Q: What does r²SCAN+U give for CaV2(PO4)3 (C2)?
A: The bulk modulus B is 140 GPa.